Computed values

At the r²SCAN level, ordered In$_{0.5}$Ga$_{0.5}$As$_{0.5}$P$_{0.5}$ [I2$_1$2$_1$2$_1$] (carriers: holes, per-atom: 0.1) shows a r2SCAN-calculated critical temperature for superconductivity at a hole doping level of 0.1 per atom of 0.1 K, a r2SCAN-based critical temperature for superconductivity in anisotropic theory under p-type doping of 0.1 holes per atom of 0.1 K, a r2SCAN λ$_{ep}$ at a hole doping of 0.1 h⁺/atom of 0.32 and a r2SCAN logarithmically averaged phonon energy ħω_log at a doping of 0.1 holes per atom of 15.0 meV.